Simulation summary

Task: estimate the GGA-PBEsol result for KRhO2 [P-3m1].
Answer: calculated band gap E_g 1.4 eV

Task: estimate the r²SCAN result for orthorhombic K3NaP2O7 [C2221].
Answer: density of states effective mass for electrons 0.52 m_0, effective density of states at the conduction band edge at 300 K 9.5e+18 cm^-3, energy separation to the next conduction band 0.72 eV, hole effective mass 26 m_0, hole DOS mass m_dh 17 m_0 and hole effective density of states (Nv) at 300 K 1.8e+21 cm^-3

Q: What does r²SCAN give for tetragonal Pd5AuIn4 [P4/mmm]?
A: The single-crystal elastic constant C11 is 150 GPa, the single-crystal elastic constant C12 is 135 GPa, the single-crystal elastic constant C13 is 132 GPa, the single-crystal elastic constant C33 is 162 GPa, the single-crystal elastic constant C44 is 59.7 GPa and the single-crystal elastic constant C66 is 67.4 GPa.

Task: estimate the r²SCAN result for tetragonal pentatitanium trisilicide (Ti5Si3) [I4/mcm].
Answer: calculated band gap E_g 0.0 eV
Measurements on Ti5Si3 (P63/mcm) find a band gap of 0 eV (metallic, no gap).